Computed values

Calculations on L12 TiCo3 with DFT-PBEsol yield a total spin moment of 2.27 μB per formula unit.